Q: What does DFT-r2SCAN give for K3Sc3SeS2Te3 (space group Cm) (remark: doubtful)?
A: The effective mass of electrons is 0.71 m_0.

Task: estimate the DFT-r2SCAN result for As2BaO6 (space group #15).
Answer: effective mass of electrons 0.53 m_0

Q: What does r²SCAN+rVV10 give for francium sodium lutetium bromide (Fr2NaLuBr6) (space group #225)?
A: The effective mass of electrons is 1.50 m_0.

Q: What does DFT-HSE06 give for ordered MgZr0.25Ti0.75O3 (space group #2) (remark: doubtful)?
A: The effective mass of electrons is 0.98 m_0.

Q: What does DFT-r2SCAN give for copper oxide (CuO) (space group #131)?
A: The effective mass of electrons is 1.40 m_0.

Q: What does r²SCAN+rVV10 give for thallium lead bromide (Tl2PbBr4) (space group #55)?
A: The effective mass of electrons is 0.60 m_0.

Task: estimate the WC result for NaCaSb (space group F-43m).
Answer: effective mass of electrons 0.54 m_0

Task: estimate the r²SCAN+U result for Sr3CaMn2Ti2O12 (space group Cmm2).
Answer: effective mass of electrons 0.54 m_0

Q: What does r²SCAN+U+rVV10 give for V3BrCl7 (space group Cm)?
A: The effective mass of electrons is 6.50 m_0.

Task: estimate the r²SCAN+U result for MgCrVO4 (space group Imma).
Answer: effective mass of electrons 5.60 m_0

Q: What does DFT-r2SCAN give for CdIn4P4S (space group #160)?
A: The effective mass of electrons is 0.08 m_0.

Task: estimate the r²SCAN+rVV10 result for potassium actinium uranium sulfide (K2Ac2US6) (space group #12).
Answer: effective mass of electrons 9.80 m_0

Q: What does DFT-HSE06 give for CdMgS4SnZn (space group #82)?
A: The effective mass of electrons is 0.53 m_0.

Q: What does DFT-PBEsol give for rubidium beryllium arsenide (RbBe4As3) (space group #123) (at the lattice parameters of CsBe4As3)?
A: The effective mass of electrons is 0.38 m_0.

Q: What does DFT-r2SCAN give for hexagonal GdInO3?
A: The effective mass of electrons is 0.40 m_0.

Q: What does r²SCAN+rVV10 give for Br6CuKSb (space group #5)?
A: The effective mass of electrons is 7.80 m_0.

Q: What does DFT-r2SCAN give for rubidium potassium plutonium oxide (Rb4KPu3O12) (space group #229)?
A: The effective mass of electrons is 2.10 m_0.

Q: What does r²SCAN+rVV10 give for C10H7F2MnO2 (space group #2)?
A: The effective mass of electrons is 3.40 m_0.

Q: What does DFT-r2SCAN give for BiCaO6SrY (space group #118)?
A: The effective mass of electrons is 0.57 m_0.

Task: estimate the r²SCAN+rVV10 result for ordered Na0.8Li0.2At (space group #166).
Answer: effective mass of electrons 0.21 m_0

Q: What does DFT-HSE06 give for BaN2O2Sr4 (space group #12)?
A: The effective mass of electrons is 0.35 m_0.

Task: estimate the r²SCAN+rVV10 result for C16H38Br2N2O2 (space group P-1).
Answer: effective mass of electrons 1.20 m_0

Q: What does r²SCAN+U give for CuMn2O8P2 (space group #2)?
A: The effective mass of electrons is 8.10 m_0.

Q: What does DFT (LDA) give for BiHfKO6Ti (space group #216)?
A: The effective mass of electrons is 0.27 m_0.